Computed values

Q: What does AM05 give for monoclinic AlF₆Na₃ (P2₁/c)?
A: The unit cell volume (Z = 2) is 243.4 Å³.

Task: estimate the MACE-MPA-0 (machine-learned potential) result for Pb2SnS3 (I4/mmm).
Answer: conventional cell volume 318.0 Å³ and number of atoms in the cell 12

Task: estimate the optB86b-vdW result for Ca3Fe2Si3O12 (Ia-3d).
Answer: volume of the unit cell 1768 Å³ and number of formula units Z 8

Q: What does PBEsol give for tetragonal BiBr₆Cs₂Li (P4/mmm)?
A: The cell volume (Z = 1) is 359.2 Å³.

Q: What does r2SCAN give for cubic Al₄LaTb (F-43m)?
A: The unit-cell volume is 511.0 Å³ and the number of formula units Z is 4.

Q: What does PET-MAD-S 1.6 (machine-learned potential) give for tetragonal Au₅MgSr (I-4m2)?
A: The cell volume is 284.4 Å³ and the number of formula units Z is 2.

Q: What does PET-OMat-S+D3(BJ) (machine-learned potential) give for tetragonal O₂Sn (P4₂/nmc)?
A: The unit cell volume (Z = 2) is 69.95 Å³.

Task: estimate the r2SCAN result for orthorhombic Li₇O₂ (Pmmn).
Answer: unit cell volume 231.7 Å³ and number of atoms in the cell 18

Task: estimate the PBEsol result for Ca4SeTe3 (P-4m2).
Answer: unit cell volume 284.1 Å³, number of formula units Z 1 and volume per atom 35.51 Å³

Q: What does PBE give for YCr2Fe4Ge6 (Cmcm)?
A: The unit-cell volume is 744.1 Å³, the number of atoms in the cell is 52 and the volume per atom is 14.31 Å³.

Q: What does r2SCAN give for trigonal Br₆CaRbSb (P-31c)?
A: The volume of the conventional unit cell is 708.3 Å³ and the number of atoms in the cell is 18.

Q: What does revTPSS give for cubic Na₃P (Pm-3m)?
A: The unit-cell volume is 167.6 Å³, the number of formula units Z is 1 and the volume per atom is 41.91 Å³.

Task: estimate the rVV10 result for monoclinic AlCl₆Sc (C2).
Answer: unit cell volume 387.0 Å³ and number of formula units Z 2

Q: What does r2SCAN give for rhombohedral CsF₆Sb (R-3)?
A: The unit cell volume (hexagonal axes, 24 atoms) is 433.7 Å³.

Task: estimate the PET-OMat-S (machine-learned potential) result for TaZrC (P3m1).
Answer: unit cell volume 231.9 Å³, number of formula units Z 5 and volume per atom 15.46 Å³

Q: What does r2SCAN+rVV10 give for AtCl4 (I41/amd)?
A: The unit-cell volume is 606.8 Å³ and the number of formula units Z is 4.

Task: estimate the PBE result for hexagonal Fe₆Ge₆Lu (P6/mmm).
Answer: volume of the unit cell 181.0 Å³, number of atoms in the cell 13 and volume per atom 13.92 Å³

Q: What does r2SCAN+U give for monoclinic F₂Mn₂O (Cc)?
A: The unit cell volume (20 atoms) is 252.4 Å³.

Task: estimate the r2SCAN result for RbK2LaCl6 (R3).
Answer: volume of the unit cell (hexagonal axes, 30 atoms) 1082 Å³

Q: What does PBE give for monoclinic Al₄BaGe₃SiZr (Pm)?
A: The unit cell volume is 217.9 Å³, the number of atoms in the cell is 10 and the volume per atom is 21.79 Å³.

Task: estimate the r2SCAN result for tetragonal Li₂NaSn₂ (P4/mbm).
Answer: cell volume 230.4 Å³, number of formula units Z 2 and volume per atom 23.04 Å³

Task: estimate the AM05 result for rhombohedral La₂NiSi (R3m).
Answer: unit cell volume (hexagonal axes, 12 atoms) 258.1 Å³ and volume per atom 21.51 Å³

Task: estimate the r2SCAN result for cubic AsCu₃S₄ (P-43m).
Answer: unit-cell volume (8 atoms) 145.4 Å³

Q: What does r2SCAN give for cubic CoGePb (F-43m)?
A: The unit cell volume is 224.9 Å³, the number of atoms in the cell is 12 and the volume per atom is 18.74 Å³.